Simulation summary

Task: estimate the r2SCAN with HSE06 band edges result for Cu3Ti on amorphous Al2O3 (remark: a learned potential made the glass; doubtful).
Answer: Schottky barrier Φp 4.56 eV

Task: estimate the r2SCAN with HSE06 band edges result for a Sc3Pt gate electrode on amorphous HfO2 (remark: a learned potential made the glass; doubtful).
Answer: Schottky barrier Φp 4.543 eV

Task: estimate the r2SCAN with HSE06 band edges result for a largely disordered Zr3Ni gate electrode on amorphous Al2O3, with 2 interfacial O atoms per nm² (remark: a learned potential made the glass; doubtful).
Answer: Schottky barrier Φp 4.929 eV

Task: estimate the r2SCAN with HSE06 band edges result for a crystalline Ru3Ta gate electrode on amorphous HfSiO4, with 2 interfacial O atoms per nm² (remark: a learned potential made the glass; doubtful).
Answer: Schottky barrier Φp 4.141 eV

Task: estimate the r2SCAN with HSE06 band edges result for a Tl3Fe gate electrode on amorphous Al2O3 (remark: a learned potential made the glass; doubtful).
Answer: Schottky barrier Φp 4.54 eV

Q: What does r2SCAN with HSE06 band edges give for a crystalline Mo3Ta gate electrode on amorphous ZrO2, with 7 interfacial O atoms per nm² (remark: a learned potential made the glass; doubtful)?
A: The Schottky barrier Φp is 3.88 eV.

Task: estimate the r2SCAN with hybrid band edges result for amorphous Y0.5Zr0.5O1.27N0.32/4H-SiC (remark: a learned potential made the glass).
Answer: valence band offset (hole barrier) 1.419 eV

Task: estimate the r2SCAN with hybrid band edges result for amorphous B0.7Ge0.3O1.65/4H-SiC (remark: a learned potential made the glass).
Answer: valence band offset (hole barrier) 3.28 eV

Q: What does r2SCAN+rVV10 with HSE06 band edges give for P4/mmm Sr2Nb5O9(001) on Pnma PbCl2(100) (remark: this method failed a lab check: a barrier's change between two metals on one substrate)?
A: The Schottky barrier Φp is 4.03 eV.

Q: What does r2SCAN with HSE06 band edges give for a crystalline Cr gate electrode on amorphous Al2O3, with 4.5 interfacial O atoms per nm² (remark: a learned potential made the glass; doubtful)?
A: The Schottky barrier Φp is 3.725 eV.

Task: estimate the r2SCAN with hybrid band edges result for amorphous Hf0.4Zr0.6O2/GaN (remark: a learned potential made the glass).
Answer: valence band offset (hole barrier) 1.127 eV

Task: estimate the r2SCAN with hybrid band edges result for amorphous Ta0.7La0.3O1.89N0.21/4H-SiC (remark: a learned potential made the glass).
Answer: valence band offset (hole barrier) 1.75 eV

Q: What does r2SCAN with HSE06 band edges give for largely disordered ScY on amorphous HfO2 (remark: a learned potential made the glass; doubtful)?
A: The Schottky barrier Φp is 4.564 eV.

Q: What does r2SCAN+rVV10 with HSE06 band edges give for monolayer PbI2 on TaS2 (remark: this method failed a lab check: a barrier's change between two contacts, against spectra)?
A: The Schottky barrier Φp is 0.807 eV.

Task: estimate the r2SCAN with HSE06 band edges result for a largely disordered BaPt gate electrode on amorphous ZrO2, with 2 interfacial O atoms per nm² (remark: a learned potential made the glass; doubtful).
Answer: Schottky barrier Φp 4.234 eV

Task: estimate the r2SCAN with HSE06 band edges result for a crystalline YZrN2 gate electrode on amorphous Al2O3, with 4.5 interfacial O atoms per nm² (remark: a learned potential made the glass; doubtful).
Answer: Schottky barrier Φp 3.966 eV

Task: estimate the r2SCAN with HSE06 band edges result for largely disordered Cu3Nb on amorphous ZrO2 with 7 O/nm² between them (remark: a learned potential made the glass; doubtful).
Answer: Schottky barrier Φp 3.668 eV

Task: estimate the r2SCAN with hybrid band edges result for amorphous Ho0.6Ta0.4O1.9/GaN (remark: a learned potential made the glass; 4f levels left out).
Answer: valence band offset (hole barrier) 1.215 eV

Task: estimate the r2SCAN with dielectric-dependent hybrid r2SCAN band edges result for epitaxial BaO/Si (001), with 6 added O atoms (remark: this method failed its lab check).
Answer: valence band offset (hole barrier) 1.90 eV and IPE threshold 2.24 eV

Q: What does r2SCAN with HSE06 band edges give for a MgW gate electrode on amorphous Al2O3 (remark: a learned potential made the glass; doubtful)?
A: The Schottky barrier Φp is 5.003 eV.

Q: What does r2SCAN with HSE06 band edges give for a largely disordered Pb3Al gate electrode on amorphous Al2O3, with 4.5 interfacial O atoms per nm² (remark: a learned potential made the glass; doubtful)?
A: The Schottky barrier Φp is 3.751 eV.

Task: estimate the r2SCAN with HSE06 band edges result for a crystalline Ir3Ru gate electrode on amorphous ZrO2, with 7 interfacial O atoms per nm² (remark: a learned potential made the glass; doubtful).
Answer: Schottky barrier Φp 2.097 eV

Task: estimate the r2SCAN with HSE06 band edges result for crystalline V3YN4 on amorphous HfO2 with 7 O/nm² between them (remark: a learned potential made the glass; doubtful).
Answer: Schottky barrier Φp 4.101 eV

Task: estimate the r2SCAN with hybrid band edges result for amorphous Hf0.9Er0.1O1.95/4H-SiC (remark: a learned potential made the glass; 4f levels left out).
Answer: valence band offset (hole barrier) 2.109 eV

Task: estimate the r2SCAN with hybrid band edges result for amorphous Hf0.8Si0.2O1.22N0.52 on GaN (remark: a learned potential made the glass).
Answer: valence band offset (hole barrier) 0.124 eV

Q: What does r2SCAN with HSE06 band edges give for a crystalline TiAlC2 gate electrode on amorphous HfO2, with 2 interfacial O atoms per nm² (remark: a learned potential made the glass; doubtful)?
A: The Schottky barrier Φp is 4.535 eV.

Q: What does r2SCAN with HSE06 band edges give for a BeZn gate electrode on amorphous ZrO2 (remark: a learned potential made the glass; doubtful)?
A: The Schottky barrier Φp is 4.176 eV.

Task: estimate the r2SCAN+rVV10 with HSE06 band edges result for I41/amd Sn (110) deposited on P21/m Bi2In4S9 (001) (remark: this method failed a lab check: a barrier's change between two metals on one substrate).
Answer: Schottky barrier Φp 1.64 eV

Q: What does r2SCAN with HSE06 band edges give for crystalline Hf3Cd on amorphous Al2O3 with 7 O/nm² between them (remark: a learned potential made the glass; doubtful)?
A: The Schottky barrier Φp is 5.001 eV.

Q: What does r2SCAN with HSE06 band edges give for a crystalline W3YN4 gate electrode on amorphous ZrO2, with 7 interfacial O atoms per nm² (remark: a learned potential made the glass; doubtful)?
A: The Schottky barrier Φp is 3.377 eV.

Q: What does r2SCAN with HSE06 band edges give for a CaLa gate electrode on amorphous SiO2 (remark: a learned potential made the glass; doubtful)?
A: The Schottky barrier Φp is 6.12 eV.

Q: What does r2SCAN with HSE06 band edges give for Ru3Cr on amorphous ZrO2 (remark: a learned potential made the glass; doubtful)?
A: The Schottky barrier Φp is 3.579 eV.